{"compound": "LiY6Ag", "space_group": "P-6m2", "method": "RPBE", "cell volume V (8 atoms) [Å³]": 238.3}
{"compound": "A15 V3Ge", "space_group": "Pm-3n", "method": "TM", "conventional cell volume (8 atoms) [Å³]": 105.5}
{"compound": "C15H9F9Sn", "space_group": "P-1", "method": "r2SCAN+rVV10", "volume of the conventional unit cell (Z = 2) [Å³]": 731.7}
{"compound": "Bi₂O₂Te (bismuth oxytelluride)", "space_group": "I4/mmm", "method": "HSE06", "conventional cell volume (Z = 2) [Å³]": 200.5}
{"compound": "AgGaO₂ (silver gallate)", "space_group": "Pna2₁", "method": "r2SCAN", "cell volume (Z = 4) [Å³]": 218.6, "volume per atom [Å³]": 13.66}
{"compound": "Cr₂Ti₄Ge₅", "space_group": "Ibam", "method": "r2SCAN", "unit cell volume (Z = 4) [Å³]": 665.7}
{"compound": "Co₄ThHo", "space_group": "Pmmm", "method": "r2SCAN", "unit cell volume [Å³]": 107.9, "number of formula units Z": 1}
{"compound": "B2 ZnCu", "method": "LDA", "unit-cell volume (2 atoms) [Å³]": 23.57}
{"compound": "AuPdLaO₄", "space_group": "C2/c", "method": "r2SCAN", "cell volume V (28 atoms) [Å³]": 379.4, "volume per atom [Å³]": 13.55}
{"compound": "Cu₄Ti₃", "space_group": "I4/mmm", "method": "r2SCAN", "unit cell volume [Å³]": 191.8, "number of atoms in the cell": 14}
{"compound": "D03 Fe₃Ge", "method": "r2SCAN", "cell volume (Z = 4) [Å³]": 190.4}
{"compound": "Sn₂KCl₅", "space_group": "I4/mcm", "method": "r2SCAN", "unit cell volume [Å³]": 905.9, "number of atoms in the cell": 32, "volume per atom [Å³]": 28.31}
{"compound": "IrRbKCsH₆", "space_group": "F4̄3m", "method": "LDA", "conventional cell volume [Å³]": 617.3, "number of formula units Z": 4, "volume per atom [Å³]": 15.43}
{"compound": "Al₂Hf₃", "space_group": "P4₂/mnm", "method": "r2SCAN", "unit cell volume (Z = 4) [Å³]": 391.5, "volume per atom [Å³]": 19.58}
{"compound": "Cs2TeF6", "space_group": "Fm-3m", "method": "PBE", "unit cell volume [Å³]": 881.6, "number of formula units Z": 4}
{"compound": "Y₂Ca₂CAs₂", "space_group": "P6̄m2", "method": "PET-OMat-S (machine-learned potential)", "unit cell volume (Z = 1) [Å³]": 182.2, "volume per atom [Å³]": 26.03}
{"compound": "rhombohedral samarium monoaluminate", "method": "PBE", "unit cell volume (hexagonal axes, 30 atoms) [Å³]": 320.4, "volume per atom [Å³]": 10.68}
{"compound": "In₂AgPd₃Na₂", "space_group": "P4̄m2", "method": "r2SCAN", "cell volume (8 atoms) [Å³]": 141.9}
{"compound": "AlCuPt", "space_group": "F4̄3m", "method": "PBEsol", "conventional cell volume (Z = 4) [Å³]": 183.6}
{"compound": "PdTc₂Zr₃", "space_group": "P4/mmm", "method": "r2SCAN", "unit cell volume (6 atoms) [Å³]": 107.8, "volume per atom [Å³]": 17.96}
{"compound": "Zn₂CdO₃", "space_group": "Cmc2₁", "method": "PBE", "cell volume V [Å³]": 331.0, "number of atoms in the cell": 24, "volume per atom [Å³]": 13.79}
{"compound": "In₈N₂AsP₃Sb₂", "space_group": "C2", "method": "PBEsol", "cell volume [Å³]": 786.2, "number of formula units Z": 2}
{"compound": "CuBa₂S₃", "space_group": "P6̄", "method": "r2SCAN", "unit cell volume [Å³]": 208.3, "number of atoms in the cell": 6}
{"compound": "BaScPd", "space_group": "P4/nmm", "method": "r2SCAN", "unit cell volume (6 atoms) [Å³]": 198.1}